Computed values

PBEsol run on A15 Ti3Ir in Pm-3n, cubic, +2.25% strain along [110], no Poisson relaxation (remark: doubtful: the cells may differ in a second way, such as a distortion that only some of them made, so their differences needn't come from the stated change) finished: D(E) averaged from about 0.2 eV below to about 0.2 eV above EF = 1.339 states/eV per atom
PBEsol run on In2TeSe in P4mm, tetragonal finished: D(E) averaged from about 0.2 eV below to about 0.2 eV above EF = 0.412 states/eV per atom, average Fermi velocity = 8.893 10⁵ m/s, isotropic shear modulus μ (Hill approximation) = 15.09 GPa, isotropic Young's modulus in the Voigt–Reuss–Hill (VRH) scheme = 40.51 GPa, elastic modulus C11 = 84.20 GPa, elastic modulus C12 = 46.13 GPa
TM run on Ti2N2Se in P-3m1, trigonal, with the lattice vectors of Ti2N2S finished: D(E) averaged from about 0.2 eV below to about 0.2 eV above EF = 0.103 states/eV per atom
PBEsol run on SrAg2Al3 in P6/mmm, hexagonal finished: D(E) averaged from about 0.2 eV below to about 0.2 eV above EF = 0.295 states/eV per atom, isotropic shear modulus μ (Hill approximation) = 48.34 GPa, isotropic Young's modulus in the Voigt–Reuss–Hill (VRH) scheme = 119.8 GPa, elastic modulus C11 = 129.8 GPa, elastic modulus C12 = 39.94 GPa, elastic modulus C13 = 48.43 GPa
LDA run on TaNb2Mo5 in I4/mmm finished: D(E) averaged from about 0.2 eV below to about 0.2 eV above EF = 0.520 states/eV per atom
PBEsol run on ZrPd2Cu in I4/mmm, tetragonal, -3% (110) biaxial strain finished: D(E) averaged from about 0.2 eV below to about 0.2 eV above EF = 0.383 states/eV per atom, average Fermi velocity = 5.174 10⁵ m/s, strain energy Es = 31.13 meV atom⁻¹, direction-averaged in-plane stress σip (positive for tension) = -11.00 GPa
PBEsol run on W2IrPt in Cmmm, orthorhombic finished: D(E) averaged from about 0.2 eV below to about 0.2 eV above EF = 0.595 states/eV per atom, average Fermi velocity = 4.734 10⁵ m/s, isotropic shear modulus μ (Hill approximation) = 192.7 GPa, isotropic Young's modulus in the Voigt–Reuss–Hill (VRH) scheme = 488.2 GPa, Poisson's ratio νH in the Hill approximation = 0.267, polycrystalline longitudinal sound velocity = 5.365 km s⁻¹
HSE12s run on Li4Cu3 in I4/mmm, tetragonal finished: D(E) averaged from about 0.2 eV below to about 0.2 eV above EF = 0.332 states/eV per atom